Simulation summary

With r2SCAN, we obtain for TlSc(SeO$_{4}$)$_{2}$ (space group No. 12) a field gradient Vzz (Se) of -5.89 ×10²¹ V/m² and a field gradient's asymmetry (Se) of 0.22.
With r2SCAN, we obtain for CdHPO3 (space group R-3) a field gradient Vzz (P) of -1.33 ×10²¹ V/m² and a field gradient's asymmetry (P) of 0.09.
Calculations on C$_{38}$H$_{32}$F$_{2}$N$_{2}$Si$_{2}$ (space group No. 2) with r2SCAN+rVV10 yield a field gradient Vzz (F) of 10.6 ×10²¹ V/m² and a field gradient's asymmetry (F) of 0.02.
With r2SCAN+rVV10, we obtain for LiIn$_{2}$AsSe$_{2}$ (space group No. 119) a field gradient Vzz (Li) of -0.021 ×10²¹ V/m², a field gradient's asymmetry (Li) of 0.00, a quadrupole coupling size (Li) of 0.020 MHz, a highest NQR line (Li) of 0.010 MHz, a field gradient Vzz (In) of -3.23 ×10²¹ V/m² and a field gradient's asymmetry (In) of 0.92.
Calculations on Ac$_{2}$ScVO$_{6}$ (actinium scandium vanadium oxide) (space group No. 14) with r2SCAN+U yield a field gradient Vzz (V) of -7.81 ×10²¹ V/m², a field gradient's asymmetry (V) of 0.32, a quadrupole coupling size (V) of 9.82 MHz and a highest NQR line (V) of 2.08 MHz.
With r2SCAN, we obtain for Cs3GdF6 (space group I4/m) a field gradient Vzz (Gd) of 1.31 ×10²¹ V/m², a field gradient's asymmetry (Gd) of 0.00, a quadrupole coupling size (Gd) of 40.2 MHz and a highest NQR line (Gd) of 20.1 MHz.
With r2SCAN+rVV10, we obtain for TlBa$_{2}$LaSe$_{4}$ (thallium barium lanthanum selenide) (space group No. 10) a field gradient Vzz (Tl) of 2.36 ×10²¹ V/m², a field gradient's asymmetry (Tl) of 0.99, a field gradient Vzz (La) of -7.07 ×10²¹ V/m², a field gradient's asymmetry (La) of 0.55, a quadrupole coupling size (La) of 35.2 MHz and a highest NQR line (La) of 7.31 MHz.
Calculations on CsRbPaO$_{4}$ (cesium rubidium protactinium oxide) (space group No. 107) with r2SCAN yield a field gradient Vzz (Cs) of -0.24 ×10²¹ V/m², a field gradient's asymmetry (Cs) of 0.00, a quadrupole coupling size (Cs) of 0.020 MHz, a highest NQR line (Cs) of 0.004 MHz, a field gradient Vzz (Rb) of 0.37 ×10²¹ V/m² and a field gradient's asymmetry (Rb) of 0.00.
With r2SCAN, we obtain for TiTa$_{6}$Ru$_{5}$ intermetallic (space group No. 65) a field gradient Vzz (Ti) of -0.69 ×10²¹ V/m², a field gradient's asymmetry (Ti) of 0.05, a quadrupole coupling size (Ti) of 4.13 MHz and a highest NQR line (Ti) of 0.886 MHz.
Calculations on C$_{22}$H$_{12}$Br$_{4}$FeO$_{2}$S$_{16}$ (space group No. 1) with r2SCAN+rVV10 yield a field gradient Vzz (Fe) of -0.46 ×10²¹ V/m² and a field gradient's asymmetry (Fe) of 0.19.
With r2SCAN, we obtain for W$_{3}$Ni$_{2}$N (tungsten nickel nitride) (space group No. 213) a field gradient Vzz (N) of 0.73 ×10²¹ V/m², a field gradient's asymmetry (N) of 0.00, a quadrupole coupling size (N) of 0.359 MHz and a highest NQR line (N) of 0.269 MHz.
With r2SCAN, we obtain for Ho$_{3}$CuSiSe$_{7}$ (space group No. 173) a field gradient Vzz (Cu) of 8.23 ×10²¹ V/m², a field gradient's asymmetry (Cu) of 0.00, a quadrupole coupling size (Cu) of 43.8 MHz, a highest NQR line (Cu) of 21.9 MHz, a field gradient Vzz (Si) of -0.59 ×10²¹ V/m² and a field gradient's asymmetry (Si) of 0.00.
Calculations on Y$_{2}$Co$_{4}$InGe$_{3}$ (yttrium cobalt indium germanide) (space group No. 115) with r2SCAN yield a field gradient Vzz (Y) of 4.17 ×10²¹ V/m², a field gradient's asymmetry (Y) of 0.27, a field gradient Vzz (In) of -13.4 ×10²¹ V/m², a field gradient's asymmetry (In) of 0.16, a quadrupole coupling size (In) of 250 MHz and a highest NQR line (In) of 41.5 MHz.
Calculations on barium chromate(V) (space group No. 5) with r2SCAN+U yield a field gradient Vzz (Cr) of 8.50 ×10²¹ V/m², a field gradient's asymmetry (Cr) of 0.43, a quadrupole coupling size (Cr) of 30.8 MHz and a highest NQR line (Cr) of 15.9 MHz.
With r2SCAN, we obtain for SrNb$_{4}$O$_{11}$ (strontium niobium oxide) (space group No. 182) a field gradient Vzz (Sr) of -1.76 ×10²¹ V/m², a field gradient's asymmetry (Sr) of 0.00, a quadrupole coupling size (Sr) of 13.0 MHz and a highest NQR line (Sr) of 2.16 MHz.
With r2SCAN+U, we obtain for Y$_{2}$NiRhO$_{6}$ (yttrium nickel rhodium oxide) (space group No. 12) a field gradient Vzz (Y) of -9.30 ×10²¹ V/m², a field gradient's asymmetry (Y) of 0.56, a field gradient Vzz (Ni) of 4.10 ×10²¹ V/m², a field gradient's asymmetry (Ni) of 0.39, a quadrupole coupling size (Ni) of 16.1 MHz and a highest NQR line (Ni) of 8.24 MHz.
Calculations on Sr$_{2}$ScIr$_{4}$Sn$_{3}$ intermetallic (space group No. 115) with r2SCAN yield a field gradient Vzz (Sr) of 1.72 ×10²¹ V/m², a field gradient's asymmetry (Sr) of 0.53, a quadrupole coupling size (Sr) of 12.7 MHz, a highest NQR line (Sr) of 2.06 MHz, a field gradient Vzz (Sc) of 1.90 ×10²¹ V/m² and a field gradient's asymmetry (Sc) of 0.00.
Calculations on Sc2CHF (space group P3m1) with r2SCAN yield a field gradient Vzz (C) of 0.06 ×10²¹ V/m², a field gradient's asymmetry (C) of 0.00, a field gradient Vzz (H) of -0.25 ×10²¹ V/m², a field gradient's asymmetry (H) of 0.00, a quadrupole coupling size (H) of 0.017 MHz and a highest NQR line (H) of 0.013 MHz.
With r2SCAN, we obtain for Sr$_{3}$Au$_{4}$Zn$_{2}$ intermetallic (space group No. 12) a field gradient Vzz (Zn) of 4.24 ×10²¹ V/m², a field gradient's asymmetry (Zn) of 0.09, a quadrupole coupling size (Zn) of 12.5 MHz and a highest NQR line (Zn) of 3.75 MHz.
Calculations on Ba$_{3}$CeScS$_{6}$ (barium cerium scandium sulfide) (space group No. 167) with r2SCAN+rVV10 yield a field gradient Vzz (Ba) of 5.44 ×10²¹ V/m², a field gradient's asymmetry (Ba) of 0.30, a quadrupole coupling size (Ba) of 31.0 MHz, a highest NQR line (Ba) of 15.7 MHz, a field gradient Vzz (Sc) of -0.96 ×10²¹ V/m² and a field gradient's asymmetry (Sc) of 0.00.
With r2SCAN, we obtain for Li$_{4}$PtSiO$_{6}$ (space group No. 5) a field gradient Vzz (Si) of -0.63 ×10²¹ V/m² and a field gradient's asymmetry (Si) of 0.90.
With r2SCAN+U, we obtain for LiFeHP$_{2}$O$_{7}$ (space group No. 2) a field gradient Vzz (H) of 2.28 ×10²¹ V/m², a field gradient's asymmetry (H) of 0.15, a quadrupole coupling size (H) of 0.157 MHz and a highest NQR line (H) of 0.124 MHz.
With r2SCAN, we obtain for CuFe$_{2}$InSe$_{4}$ (copper iron indium selenide) (space group No. 121) a field gradient Vzz (Cu) of -1.01 ×10²¹ V/m², a field gradient's asymmetry (Cu) of 0.00, a quadrupole coupling size (Cu) of 5.38 MHz, a highest NQR line (Cu) of 2.69 MHz, a field gradient Vzz (Fe) of 16.2 ×10²¹ V/m² and a field gradient's asymmetry (Fe) of 0.00.
Calculations on KInCl$_{2}$F$_{2}$ (space group No. 123) with r2SCAN yield a field gradient Vzz (K) of 0.042 ×10²¹ V/m², a field gradient's asymmetry (K) of 0.00, a quadrupole coupling size (K) of 0.062 MHz, a highest NQR line (K) of 0.031 MHz, a field gradient Vzz (In) of -2.36 ×10²¹ V/m² and a field gradient's asymmetry (In) of 0.00.